DFT results

NiCu3 in R-3m; DFT-r2SCAN; unit cell volume (hexagonal axes): 267.0 Å³; number of atoms in the cell: 24